DFT results

We ran r2SCAN on PtSn on ZnO(000-1) and found that its interfacial energy is 1.31 J/m². We ran r2SCAN on an YIn/c-BN(001) stack and found that its interfacial energy is 2.30 J/m². When ZrC on O-terminated diamond(001) is calculated with r2SCAN, the interfacial energy is -4.12 J/m². When a Tm/GaAs(001) stack is calculated with r2SCAN, the interfacial energy is -3.65 J/m². We ran r2SCAN on a Ta2Co/β-Ga2O3(-201) stack and found that its interfacial energy is -1.73 J/m². When a Sc3Si5/CdTe(001) stack is calculated with r2SCAN, the interfacial energy is -0.29 J/m². When an Al/InAlAs2(110) stack is calculated with r2SCAN, the interfacial energy is 0.930 J/m². We ran r2SCAN on a WN/β-Ga2O3(010) stack and found that its interfacial energy is 0.53 J/m².